MnSe<sub>6</sub>Ti<sub>2</sub> (C2/m) / rVV10 / cell volume (18 atoms) 398.3 Å³
C<sub>12</sub>H<sub>18</sub>Br<sub>6</sub> (P-1) / r2SCAN+rVV10 / cell volume (Z = 2) 847.4 Å³ / volume per atom 11.77 Å³
beta-tritin tetranitride (P6<sub>3</sub>/m) / PET-OMat-S (machine-learned potential) / cell volume 239.9 Å³ / number of atoms in the cell 14
C<sub>3</sub>IrNP<sub>2</sub>Sr<sub>3</sub> (Pm) / PBEsol / cell volume (20 atoms) 410.5 Å³ / volume per atom 20.53 Å³
wurtzite ZnTe (P63mc) / bond-order (force field) / cell volume (4 atoms) 109.6 Å³
N<sub>2</sub>NbV (Pmmn) / PBEsol / cell volume (8 atoms) 75.24 Å³
Ca<sub>4</sub>GaLi (F-43m) / r2SCAN / cell volume (Z = 16) 3260 Å³
hübnerite (manganese tungsten oxide) / PBEsol (remark: not the ground state) / cell volume (12 atoms) 134.2 Å³